Q: What does DFT-HSE06 give for orthorhombic Na₂PdAs₂ [Cmcm]?
A: The theoretical lowest direct bandgap is 1.05 eV.

Q: What does DFT-r2SCAN give for rhombohedral ordered In₀.₅Al₀.₅P [R3̄m]?
A: The cell volume per atom is 18 A^3/atom.